* ScFeSi (Pnma): r2SCAN meta-GGA gain of a spin spiral over the lowest collinear order 0.0 meV per magnetic atom, twist of the spin spiral 0 ° per nm, angle from collinear of the spiral's nearest spins that turn 0.00 °, share of a twist's cost that competing couplings take away 15 %
* Y2PtGeRu2O12 (P312): r²SCAN+rVV10 gain of a spin spiral over the lowest collinear order 1.5 meV per magnetic atom, twist of the spin spiral 477 ° per nm, period of the spin spiral 8 Å, angle from collinear of the spiral's nearest spins that turn 34 °